First-principles data

Calculations on HfMoW2Si4 in Pmmm, orthorhombic with PBEsol yield a cell volume of 118.7 Å³, a number of atoms in the cell of 8 and a volume per atom of 14.84 Å³.

Calculations on Y2RhGe in Amm2, orthorhombic with PET-OMAD-S (machine-learned potential) yield a cell volume (8 atoms) of 171.9 Å³.